r2SCAN+rVV10, quasi-harmonic to first order, at constant pressure, with the electrons' part, if any gives SiSeS [P21/c, no. 14] a r2SCAN-calculated heat capacity Cp at room temperature of 63.9 J/(mol K).

DFT-r2SCAN gives Ca3Ag4Si2 [C2/m, no. 12] a formation energy relative to the convex hull of 74 meV atom⁻¹, a cohesive energy of 3.32 eV atom⁻¹, a Fermi-level density of states of 0.52 per eV per atom, a bare Sommerfeld coefficient of 10.98 mJ/(mol K²) and a volumetric mass density of 4.97 g/cm^3.